Simulation summary

Formula	Space group	Functional	Result
TiAgAl₂	P4/mmm, tetragonal	r2SCAN	softest optical mode frequency at q = 0 (negative if unstable) 150.2 cm-1
TiNbCN	I4₁md, tetragonal	r2SCAN	softest optical mode frequency at q = 0 (negative if unstable) 193.3 cm-1; basal-plane resistivity due to electron-phonon scattering at room temperature 18.31 uOhm cm; phonon-limited resistivity along the c axis at room temperature 63.89 uOhm cm; dimensionless electron–phonon coupling λ_el-ph 0.749; 300 K electron mean free path 3.822 nm